Simulation summary

crystal, space group, theory, result
Cs2LiSbI6, Fm-3m, r2SCAN meta-GGA, conventional cell volume 1732 Å³; number of atoms in the cell 40; volume per atom 43.29 Å³
TaRh3, P6_3/mmc, SG4, conventional cell volume 113.9 Å³; number of atoms in the cell 8
Sr2NiAu, P63/mmc, HSE06 hybrid DFT, conventional cell volume (8 atoms) 263.8 Å³
Y6CoRh, Pmn21, r2SCAN meta-GGA, conventional cell volume (Z = 4) 858.2 Å³
RbEuSe2, R-3m, DFT (PBEsol), "conventional cell volume (hexagonal axes, Z = 3) 374.6 Å³"
InGaAs2, P3m1, PET-MAD-S 1.6 (machine-learned potential), conventional cell volume 102.6 Å³; number of formula units Z 1
Li8NbO6, R-3, PET-OMat-S (machine-learned potential), "conventional cell volume (hexagonal axes, Z = 3) 400.5 Å³"
alpha-tungsten monoboride, -, r2SCAN meta-GGA, conventional cell volume (Z = 8) 165.4 Å³
MnFeF8, C2/m, r2SCAN+U, conventional cell volume 240.8 Å³; number of atoms in the cell 20
Te, Pnnm, r2SCAN+rVV10, conventional cell volume (4 atoms) 132.5 Å³
In3GaTe2S2, Cm, PET-OMat-S+D3(BJ) (machine-learned potential), conventional cell volume 481.3 Å³; number of formula units Z 2
Ti2RuPtGa2, P-6m2, DFT (PBEsol), conventional cell volume 87.43 Å³; number of atoms in the cell 6